UCo (No. 227) by r2SCAN => magnetic moment 1.0 μB per formula unit
MnNiAl (No. 194) by revPBE => magnetic moment 3.25 μB per formula unit
SrNbO2 (No. 139) by r2SCAN => magnetic moment 0.00 μB per formula unit
UCoGa (No. 189) by GAM (remark: doubtful) => magnetic moment 1.85 μB per formula unit
K2HgAs6O15 (No. 143) by r2SCAN+rVV10 => magnetic moment 0.00 μB per formula unit
NbCo2Al (No. 123) by r2SCAN (remark: other calculations of this phase find no net moment) => magnetic moment 2.05 μB per formula unit
Mg2NiO4 (No. 74) by r2SCAN+U => magnetic moment 0.00 μB per formula unit
RuVCoGa (No. 216) by PBEsol (remark: other calculations of this phase find no net moment) => magnetic moment 0.96 μB per formula unit
Pd5Te6 (No. 12) by r2SCAN => magnetic moment 0.00 μB per formula unit
NbSn2 (No. 180) by r2SCAN => magnetic moment 0.00 μB per formula unit
MnAg8 (No. 139) by r2SCAN (remark: another spin order may be lower) => magnetic moment 4.49 μB per formula unit
Pd5Se8 (No. 216) by r2SCAN => magnetic moment 0.00 μB per formula unit
strontium bismuth niobate (SrBi2Nb2O9) (No. 36) by HSE06 => magnetic moment 0.00 μB per formula unit
TaRu4Ga3 (No. 139) by r2SCAN => magnetic moment 0.00 μB per formula unit
CrFeB2 (No. 26) by r2SCAN => magnetic moment 3.58 μB per formula unit
VMn2Cd (No. 65) by r2SCAN (remark: doubtful; another spin order may be lower) => magnetic moment 4.91 μB per formula unit